Calculated properties

r2SCAN with HSE06 band edges gives interstitial O in ZrGeO4 in I41/a a N_unpaired (q = +2) of 0.00, a N_unpaired (q = +1) of 1, a N_unpaired (q = 0) of 0.00 and a N_unpaired (q = -2) of 0.00.

r2SCAN with HSE06 band edges predicts that V_Bi in beta-BiNbO4 (site 2i at 0.22 0.17 0.13) (remark: further charges may be stable) has a N_unpaired (q = +2) of 1, a N_unpaired (q = +1) of 2 and a N_unpaired (q = -3) of 0.00.

r2SCAN with HSE06 band edges predicts that interstitial O in Sr3MgPtO6 in R-3c (remark: further charges may be stable) has a N_unpaired (q = 0) of 0.00, a N_unpaired (q = -1) of 1 and a N_unpaired (q = -2) of 0.00.

r2SCAN with HSE06 band edges gives Be_Mg in MgBeS2 in I-42d a N_unpaired (q = +2) of 0.00, a N_unpaired (q = +1) of 1 and a N_unpaired (q = 0) of 0.00.

r2SCAN with HSE06 band edges predicts that B_i in NaPbB5O9 in P2_1/c (remark: further charges may be stable) has a N_unpaired (q = +3) of 0.00, a N_unpaired (q = +2) of 1, a N_unpaired (q = +1) of 0.00, a N_unpaired (q = 0) of 1, a N_unpaired (q = -2) of 1 and a N_unpaired (q = -3) of 0.00.

r2SCAN with HSE06 band edges predicts that Al on Si's site in petedunnite (CaZnSi2O6) in C2/c has a N_unpaired (q = +2) of 1, a N_unpaired (q = +1) of 0.00, a N_unpaired (q = 0) of 1 and a N_unpaired (q = -1) of 0.00.

r2SCAN with HSE06 band edges predicts that Cl_O in Y3BiO3 in C2/m (site 4i at 0.06 0 0.19) has a N_unpaired (q = +1) of 0.00, a N_unpaired (q = 0) of 1 and a N_unpaired (q = -1) of 0.00.

r2SCAN with HSE06 band edges predicts that K on Ba's site in Ba2CaC6O6N6 in R-3 (remark: further charges may be stable) has a N_unpaired (q = 0) of 1 and a N_unpaired (q = -1) of 0.00.

r2SCAN+rVV10 with HSE06 band edges gives N_Se in cristobalite-like GeSe2 in I-42d (remark: further charges may be stable) a N_unpaired (q = 0) of 1 and a N_unpaired (q = -1) of 0.00.

r2SCAN with HSE06 band edges predicts that V_N in SrWON2 in P1 (site 1a at 0.26 0.71 0.74) (remark: further charges may be stable) has a N_unpaired (q = +3) of 0.00, a N_unpaired (q = +2) of 1 and a N_unpaired (q = +1) of 0.00.

r2SCAN with HSE06 band edges predicts that La_Ba in Ba2Sc2(B2O5)(BO3)2 in C2/c (remark: further charges may be stable) has a N_unpaired (q = +1) of 0.00 and a N_unpaired (q = 0) of 1.

r2SCAN with HSE06 band edges gives Se on S's site in Mg2Zn3SeS4 in I-4m2 (site 4f at 0 0.5 0.05) a N_unpaired (q = +1) of 1 and a N_unpaired (q = 0) of 0.00.

r2SCAN+rVV10 with HSE06 band edges predicts that Cl on O's site in PtO2N2 in R-3m (remark: further charges may be stable) has a N_unpaired (q = +1) of 0.00 and a N_unpaired (q = 0) of 1.

r2SCAN+rVV10 with HSE06 band edges gives La_Ca in Ca6Sb2AsP in P2_1/c (site 4e at 0.14 0.19 0.44) (remark: further charges may be stable) a N_unpaired (q = +1) of 0.00 and a N_unpaired (q = 0) of 1.

r2SCAN with HSE06 band edges predicts that Li on Mg's site in Mg8B5N10I in Imma (site 8i at 0.2 0.25 0.03) (remark: further charges may be stable) has a N_unpaired (q = 0) of 1 and a N_unpaired (q = -1) of 0.00.

r2SCAN with HSE06 band edges gives N_F in SrCaNF in R3m (remark: further charges may be stable) a N_unpaired (q = -1) of 1 and a N_unpaired (q = -2) of 0.00.

r2SCAN+rVV10 with HSE06 band edges gives As_i in CuAsO4 in C2/m a N_unpaired (q = +5) of 0.00, a N_unpaired (q = +4) of 1 and a N_unpaired (q = +3) of 0.00.

r2SCAN with HSE06 band edges predicts that La_Ba in BaGeTeO6 in P-6c2 has a N_unpaired (q = +1) of 0.00, a N_unpaired (q = 0) of 1 and a N_unpaired (q = -1) of 0.00.

r2SCAN with HSE06 band edges gives N_Se in pyrite-type MgSe2 (remark: further charges may be stable) a N_unpaired (q = 0) of 1 and a N_unpaired (q = -1) of 0.00.

r2SCAN with HSE06 band edges predicts that Ni on Mg's site in Ba2MgGe2O7 in P-421m has a N_unpaired (q = +1) of 3, a N_unpaired (q = 0) of 2 and a N_unpaired (q = -1) of 1.

r2SCAN with HSE06 band edges predicts that S_N in In2(CN2)3 in R-3c (remark: further charges may be stable) has a N_unpaired (q = +1) of 0.00 and a N_unpaired (q = 0) of 1.

r2SCAN with HSE06 band edges gives N_Si in MgSi2B12 in Pnma (site 4c at 0.08 0.25 0.87) a N_unpaired (q = +1) of 0.00, a N_unpaired (q = 0) of 1 and a N_unpaired (q = -1) of 0.00.

r2SCAN with HSE06 band edges predicts that V_Sc in CaSc2TiO6 in R3 (site 3a at 0 0 0.72) (remark: further charges may be stable) has a N_unpaired (q = +3) of 0.00, a N_unpaired (q = +2) of 1, a N_unpaired (q = +1) of 2, a N_unpaired (q = 0) of 1 and a N_unpaired (q = -3) of 0.00.

r2SCAN with HSE06 band edges predicts that Cd_i in Ca9CdO10 in C2/m (remark: further charges may be stable) has a N_unpaired (q = +2) of 0.00, a N_unpaired (q = +1) of 1 and a N_unpaired (q = 0) of 0.00.

r2SCAN with HSE06 band edges predicts that N on S's site in SrLuCuS3 in Cmcm (site 4c at 0 0.93 0.25) (remark: further charges may be stable) has a N_unpaired (q = 0) of 1 and a N_unpaired (q = -1) of 0.00.

r2SCAN with HSE06 band edges predicts that V_Cd in stannite Cu2CdSnS4 in I-42m (remark: further charges may be stable) has a N_unpaired (q = 0) of 0.00, a N_unpaired (q = -1) of 1 and a N_unpaired (q = -2) of 0.00.

r2SCAN with HSE06 band edges predicts that V_Ni in La2MgNiO6 in R-3 (remark: further charges may be stable) has a N_unpaired (q = +2) of 4, a N_unpaired (q = +1) of 3, a N_unpaired (q = 0) of 0.00, a N_unpaired (q = -2) of 0.00, a N_unpaired (q = -3) of 1 and a N_unpaired (q = -4) of 0.00.

r2SCAN with HSE06 band edges gives N_O in Sr2NdTaO6 in P2_1/c (site 4e at 0.37 0.27 0.56) a N_unpaired (q = +2) of 1, a N_unpaired (q = +1) of 0.00, a N_unpaired (q = 0) of 1 and a N_unpaired (q = -1) of 0.00.

r2SCAN with HSE06 band edges gives Mg_i in geikielite (MgTiO3) in R-3 (remark: further charges may be stable) a N_unpaired (q = +2) of 0.00 and a N_unpaired (q = 0) of 2.

r2SCAN with HSE06 band edges predicts that V_Co in CoNbO4 in C2/m has a N_unpaired (q = 0) of 1, a N_unpaired (q = -1) of 2, a N_unpaired (q = -2) of 1 and a N_unpaired (q = -3) of 0.00.

r2SCAN+rVV10 with HSE06 band edges predicts that N_S in Ag2CdSnSe2S2 in Fmm2 has a N_unpaired (q = 0) of 1 and a N_unpaired (q = -1) of 0.00.

r2SCAN with HSE06 band edges predicts that N_O in Ba2SrWO6 in R-3 has a N_unpaired (q = +3) of 0.00, a N_unpaired (q = +2) of 1, a N_unpaired (q = +1) of 0.00 and a N_unpaired (q = -1) of 0.00.